{"compound": "HfTi5C4", "space_group": "P3m1", "method": "GFN1-xTB (tight binding)", "volume of the unit cell (10 atoms) [Å³]": 126.9}
{"compound": "GdCuW2O8", "space_group": "P-1, No. 2", "method": "r²SCAN+U", "volume of the unit cell [Å³]": 301.7, "number of formula units Z": 2}
{"compound": "Ta3V3N10", "space_group": "Amm2, No. 38", "method": "MACE-MPA-0 (machine-learned potential)", "volume of the unit cell [Å³]": 380.7, "number of formula units Z": 2}
{"compound": "Ag2FeGeS4", "space_group": "I-4", "method": "r2SCAN meta-GGA", "volume of the unit cell (16 atoms) [Å³]": 342.6}